Calculated properties

We ran r2SCAN on LiRhPtSi in F-43m and found that its energy above hull is 0.0 meV/atom, its cohesive energy is 5.20 eV/atom, its states at Fermi level is 0.34 per eV per atom, its unenhanced Sommerfeld coefficient is 3.20 mJ/(mol K²), its density is 11.27 g/cm³ and its formation energy with spin-orbit coupling is -0.844 eV/atom.
We ran r2SCAN on trigonal Y₃P₂S in P3̄m1, #164 and found that its energy above hull is 11 meV/atom, its cohesive energy is 5.75 eV/atom, its states at Fermi level is 0.22 per eV per atom, its unenhanced Sommerfeld coefficient is 3.12 mJ/(mol K²) and its density is 4.46 g/cm³.
We ran r2SCAN on orthorhombic PtRuNiTi in Pmmm, #47 and found that its energy above hull is 50 meV/atom, its cohesive energy is 5.91 eV/atom, its states at Fermi level is 0.86 per eV per atom, its unenhanced Sommerfeld coefficient is 8.12 mJ/(mol K²), its density is 12.38 g/cm³ and its formation energy with spin-orbit coupling is -0.586 eV/atom.
We ran r2SCAN on Mg4Rh2Ag in R-3m and found that its energy above hull is 86 meV/atom, its cohesive energy is 3.26 eV/atom, its states at Fermi level is 0.33 per eV per atom, its unenhanced Sommerfeld coefficient is 5.46 mJ/(mol K²) and its density is 5.60 g/cm³.
We ran r2SCAN+U on cubic Mn₇CdO₁₂ and found that its energy above hull is 30 meV/atom, its states at Fermi level is 0.12 per eV per atom, its unenhanced Sommerfeld coefficient is 5.8 mJ/(mol K²) and its density is 5.68 g/cm³.
We ran r2SCAN+rVV10 on rhombohedral Pt₂SbTe in R3m, #160 and found that its energy above hull is 78 meV/atom, its cohesive energy is 4.71 eV/atom, its states at Fermi level is 0.41 per eV per atom, its unenhanced Sommerfeld coefficient is 3.84 mJ/(mol K²), its density is 11.83 g/cm³ and its formation energy with spin-orbit coupling is -0.296 eV/atom.
When orthorhombic Co₂MgLa in Amm2, #38 is calculated with r2SCAN, the energy above hull is 174 meV/atom, the cohesive energy is 3.67 eV/atom, the states at Fermi level is 0.32 per eV per atom, the unenhanced Sommerfeld coefficient is 3.04 mJ/(mol K²) and the density is 5.80 g/cm³.
We ran r2SCAN on tetragonal AuCrY₂C in P4/mmm, #123 and found that its energy above hull is 32 meV/atom, its cohesive energy is 5.10 eV/atom, its states at Fermi level is 0.34 per eV per atom, its unenhanced Sommerfeld coefficient is 3.95 mJ/(mol K²), its density is 7.55 g/cm³ and its formation energy with spin-orbit coupling is -0.556 eV/atom.
We ran r2SCAN on monoclinic IrLa₃Ba in C2/m, #12 and found that its energy above hull is 58 meV/atom, its cohesive energy is 4.56 eV/atom, its states at Fermi level is 0.85 per eV per atom, its unenhanced Sommerfeld coefficient is 10.05 mJ/(mol K²), its density is 6.11 g/cm³ and its formation energy with spin-orbit coupling is -0.356 eV/atom.
We ran r2SCAN on rhombohedral InMg₃Y₄ in R3̄m, #166 and found that its energy above hull is 0.0 meV/atom, its cohesive energy is 3.27 eV/atom, its states at Fermi level is 0.92 per eV per atom, its unenhanced Sommerfeld coefficient is 17.28 mJ/(mol K²) and its density is 4.14 g/cm³.
We ran r2SCAN on Fe9ZnSi2 in I4/mmm and found that its energy above hull is 36 meV/atom, its cohesive energy is 4.52 eV/atom, its states at Fermi level is 0.58 per eV per atom, its unenhanced Sommerfeld coefficient is 16.6 mJ/(mol K²) and its density is 7.48 g/cm³.
We ran r2SCAN+rVV10 on rhombohedral U₃DyRb₄S₈ in R3̄m, #166 and found that its energy above hull is 0.0 meV/atom, its states at Fermi level is 0.08 per eV per atom, its unenhanced Sommerfeld coefficient is 3.0 mJ/(mol K²), its density is 5.47 g/cm³ and its net moment without 4f moments is 9 μB per formula unit.
When tetragonal AuCuHf₂ in P4mm, #99 is calculated with r2SCAN, the energy above hull is 17 meV/atom, the cohesive energy is 5.38 eV/atom, the states at Fermi level is 0.54 per eV per atom, the unenhanced Sommerfeld coefficient is 5.08 mJ/(mol K²), the density is 14.22 g/cm³ and the formation energy with spin-orbit coupling is -0.388 eV/atom.
We ran r2SCAN on monoclinic AlZn₆Cu₂ in C2/m, #12 and found that its energy above hull is 72 meV/atom, its cohesive energy is 2.27 eV/atom, its states at Fermi level is 0.27 per eV per atom, its unenhanced Sommerfeld coefficient is 5.76 mJ/(mol K²) and its density is 7.44 g/cm³.
When orthorhombic EuSi (europium monosilicide) in Cmcm, #63 is calculated with r2SCAN, the energy above hull is 0.0 meV/atom, the cohesive energy is 4.10 eV/atom, the states at Fermi level is 0.82 per eV per atom, the unenhanced Sommerfeld coefficient is 3.88 mJ/(mol K²) and the density is 5.99 g/cm³. When EuSi (Cmcm) is measured, the density is 5.693 g/cm³ (X-ray).
When tetragonal Pd₂YGeSi in I4mm, #107 is calculated with r2SCAN, the energy above hull is 0.0 meV/atom, the cohesive energy is 5.08 eV/atom, the states at Fermi level is 0.44 per eV per atom, the unenhanced Sommerfeld coefficient is 5.25 mJ/(mol K²) and the density is 7.62 g/cm³.
We ran r2SCAN on orthorhombic SnAgTeS₄ in Imma, #74 and found that its energy above hull is 122 meV/atom, its cohesive energy is 3.01 eV/atom, its states at Fermi level is 0.33 per eV per atom, its unenhanced Sommerfeld coefficient is 5.46 mJ/(mol K²), its density is 4.76 g/cm³ and its formation energy with spin-orbit coupling is -0.119 eV/atom.
When orthorhombic Ir₅Cr₂V in Immm, #71 is calculated with r2SCAN, the energy above hull is 32 meV/atom, the cohesive energy is 6.28 eV/atom, the states at Fermi level is 0.69 per eV per atom, the unenhanced Sommerfeld coefficient is 13.04 mJ/(mol K²), the density is 16.87 g/cm³ and the formation energy with spin-orbit coupling is -0.371 eV/atom.
When trigonal Ga₂Zn₂YSr in P3̄m1, #164 is calculated with r2SCAN, the energy above hull is 0.0 meV/atom, the cohesive energy is 2.99 eV/atom, the states at Fermi level is 0.38 per eV per atom, the unenhanced Sommerfeld coefficient is 5.40 mJ/(mol K²) and the density is 5.53 g/cm³.
We ran r2SCAN+rVV10 on trigonal SbTe₂ in P3̄m1, #164 and found that its energy above hull is 64 meV/atom, its cohesive energy is 2.64 eV/atom, its states at Fermi level is 0.68 per eV per atom, its unenhanced Sommerfeld coefficient is 4.80 mJ/(mol K²), its density is 6.56 g/cm³ and its formation energy with spin-orbit coupling is -0.042 eV/atom.
When hexagonal CuNi₃Nb₂ in P6₃/mmc, #194 is calculated with r2SCAN, the energy above hull is 69 meV/atom, the cohesive energy is 5.25 eV/atom, the states at Fermi level is 0.73 per eV per atom, the unenhanced Sommerfeld coefficient is 10.38 mJ/(mol K²) and the density is 9.07 g/cm³.
When orthorhombic Al₃Ga₅Sr₂ in Ibam, #72 is calculated with r2SCAN, the energy above hull is 26 meV/atom, the cohesive energy is 3.27 eV/atom, the states at Fermi level is 0.21 per eV per atom, the unenhanced Sommerfeld coefficient is 4.9 mJ/(mol K²) and the density is 4.72 g/cm³.
We ran r2SCAN on LaAg2 in P6/mmm and found that its energy above hull is 7 meV/atom, its cohesive energy is 3.52 eV/atom, its states at Fermi level is 0.77 per eV per atom, its unenhanced Sommerfeld coefficient is 5.49 mJ/(mol K²) and its density is 7.93 g/cm³.
When CaLaBiFeO6 in Pc is calculated with r2SCAN+U, the energy above hull is 85 meV/atom, the states at Fermi level is 0.07 per eV per atom, the unenhanced Sommerfeld coefficient is 1.5 mJ/(mol K²), the density is 6.69 g/cm³ and the formation energy with spin-orbit coupling is -2.344 eV/atom.
We ran r2SCAN on orthorhombic Al₄ZnCa₃ in Pmmn, #59 and found that its energy above hull is 49 meV/atom, its cohesive energy is 3.06 eV/atom, its states at Fermi level is 0.23 per eV per atom, its unenhanced Sommerfeld coefficient is 4.40 mJ/(mol K²) and its density is 2.47 g/cm³.
We ran r2SCAN on orthorhombic IrFeMg₂Ge₂ in Ibam, #72 and found that its energy above hull is 76 meV/atom, its cohesive energy is 4.12 eV/atom, its states at Fermi level is 0.20 per eV per atom, its unenhanced Sommerfeld coefficient is 2.88 mJ/(mol K²), its density is 7.35 g/cm³ and its formation energy with spin-orbit coupling is -0.287 eV/atom.
We ran r2SCAN on orthorhombic ZnNb₄C₂ in Cmcm, #63 and found that its energy above hull is 39 meV/atom, its cohesive energy is 6.57 eV/atom, its states at Fermi level is 0.41 per eV per atom, its unenhanced Sommerfeld coefficient is 6.72 mJ/(mol K²) and its density is 7.88 g/cm³.
When Rb6PbF12 in R-3 is calculated with r2SCAN, the energy above hull is 66 meV/atom, the cohesive energy is 3.37 eV/atom, the states at Fermi level is 0.77 per eV per atom, the unenhanced Sommerfeld coefficient is 34.4 mJ/(mol K²), the density is 3.68 g/cm³ and the formation energy with spin-orbit coupling is -2.415 eV/atom.
We ran r2SCAN on orthorhombic Ga₃MgY in Cmcm, #63 and found that its energy above hull is 6 meV/atom, its cohesive energy is 3.40 eV/atom, its states at Fermi level is 0.37 per eV per atom, its unenhanced Sommerfeld coefficient is 4.30 mJ/(mol K²) and its density is 5.21 g/cm³.
When Sc5Ru6Al in Immm is calculated with r2SCAN, the energy above hull is 9 meV/atom, the cohesive energy is 5.70 eV/atom, the states at Fermi level is 0.78 per eV per atom, the unenhanced Sommerfeld coefficient is 22.2 mJ/(mol K²) and the density is 7.53 g/cm³.
When tetragonal HfFeSr₂O₆ in P4/mmm, #123 is calculated with r2SCAN+U, the energy above hull is 45 meV/atom, the states at Fermi level is 0.07 per eV per atom, the unenhanced Sommerfeld coefficient is 1.5 mJ/(mol K²), the density is 6.57 g/cm³ and the formation energy with spin-orbit coupling is -2.943 eV/atom.
When RbKFe2P2 in P4mm is calculated with r2SCAN+rVV10, the energy above hull is 0.0 meV/atom, the cohesive energy is 3.54 eV/atom, the states at Fermi level is 0.53 per eV per atom, the unenhanced Sommerfeld coefficient is 7.50 mJ/(mol K²) and the density is 3.03 g/cm³.